First-principles data

niobium gallium carbide MAX phase in P6_3/mmc; r2SCAN meta-GGA; rms displacement along one axis at 0 K (Nb) 0.031 Å; rms displacement along one axis at 0 K (Ga) 0.045 Å; rms displacement along one axis at 0 K (C) 0.051 Å
barium tellurate (BaTeO4) in P2_1/c; r2SCAN meta-GGA; rms displacement along one axis at 0 K (Ba) 0.039 Å; rms displacement along one axis at 0 K (Te) 0.032 Å; rms displacement along one axis at 0 K (O) 0.060 Å
Cs3BP2 in C2/c; r²SCAN+rVV10; rms displacement along one axis at 0 K (Cs) 0.052 Å; rms displacement along one axis at 0 K (B) 0.069 Å; rms displacement along one axis at 0 K (P) 0.069 Å
Ag5PO4Te in P4/nmm; r2SCAN meta-GGA; rms displacement along one axis at 0 K (Ag) 0.050 Å; rms displacement along one axis at 0 K (P) 0.044 Å; rms displacement along one axis at 0 K (O) 0.062 Å; rms displacement along one axis at 0 K (Te) 0.040 Å
Li2SrTa2O7 in Cmcm; r2SCAN meta-GGA; rms displacement along one axis at 0 K (Li) 0.089 Å; rms displacement along one axis at 0 K (Sr) 0.040 Å; rms displacement along one axis at 0 K (Ta) 0.027 Å; rms displacement along one axis at 0 K (O) 0.058 Å
cesium peroxide (Cs2O2) in Immm; r²SCAN+rVV10; rms displacement along one axis at 0 K (Cs) 0.047 Å; rms displacement along one axis at 0 K (O) 0.074 Å
spinel zinc gallate in Fd-3m; r2SCAN meta-GGA; rms displacement along one axis at 0 K (Zn) 0.039 Å; rms displacement along one axis at 0 K (Ga) 0.035 Å; rms displacement along one axis at 0 K (O) 0.050 Å
gamma-FeO(OH) in Cmc21; r²SCAN+U+rVV10; rms displacement along one axis at 0 K (Fe) 0.040 Å; rms displacement along one axis at 0 K (O) 0.055 Å; rms displacement along one axis at 0 K (H) 0.123 Å
BeNa2B2O5 in C2/c; r2SCAN meta-GGA; rms displacement along one axis at 0 K (Na) 0.065 Å; rms displacement along one axis at 0 K (Be) 0.060 Å; rms displacement along one axis at 0 K (B) 0.054 Å; rms displacement along one axis at 0 K (O) 0.060 Å
Mo3S4 in P-1; r2SCAN meta-GGA; rms displacement along one axis at 0 K (Mo) 0.032 Å; rms displacement along one axis at 0 K (S) 0.044 Å
BaFeN2 in C2/c; r2SCAN meta-GGA; rms displacement along one axis at 0 K (Ba) 0.042 Å; rms displacement along one axis at 0 K (Fe) 0.041 Å; rms displacement along one axis at 0 K (N) 0.063 Å
SrSiF in R-3m; r2SCAN meta-GGA; rms displacement along one axis at 0 K (Sr) 0.041 Å; rms displacement along one axis at 0 K (Si) 0.051 Å; rms displacement along one axis at 0 K (F) 0.064 Å
silver niobium selenide (Ag3NbSe4) in P-43m; r²SCAN+rVV10; rms displacement along one axis at 0 K (Ag) 0.052 Å; rms displacement along one axis at 0 K (Nb) 0.037 Å; rms displacement along one axis at 0 K (Se) 0.047 Å
yttrium disulfide (YS2) in P2_1/c; r2SCAN meta-GGA; rms displacement along one axis at 0 K (Y) 0.040 Å; rms displacement along one axis at 0 K (S) 0.051 Å
gadolinium vanadate (GdVO4) in P4/nbm; r2SCAN meta-GGA; rms displacement along one axis at 0 K (Gd) 0.031 Å; rms displacement along one axis at 0 K (V) 0.038 Å; rms displacement along one axis at 0 K (O) 0.057 Å
MnVO5P in P-1; r²SCAN+U; rms displacement along one axis at 0 K (Mn) 0.044 Å; rms displacement along one axis at 0 K (V) 0.038 Å; rms displacement along one axis at 0 K (P) 0.039 Å; rms displacement along one axis at 0 K (O) 0.055 Å